DFT results

6H-rubidium magnesium trifluoride by r²SCAN+rVV10 -> shear modulus 42 GPa, Young's modulus (Y) 104 GPa
SnTe (tin monotelluride) (No. 194) by DFT-HSE06 -> calculated band-gap energy 0.00 eV; vs measured: SnTe (phase not stated): band gap 0.3 eV (8e+20 carriers per cm³, 4.2 K, p-type, tunnelling)
La2Ir (P-3m1) by PET-OMat-S (machine-learned potential) (remark: without LO-TO splitting) -> ω_max(Γ) 131 cm⁻¹
CaAmV2O8 (I-4m2) by DFT-r2SCAN -> m* of holes parallel to the (001) plane 5.3 mₑ, m_h* (∥ c) 6.1 mₑ